DFT results

- SiH₂Cl₂ at a reaction temperature of 150 °C: B3LYP-D3(BJ) saddle energies with OrbMol vibrations in transition-state theory and a hole-coating simulation log10 of the exposure that coats the hole, in Pa·s 2.02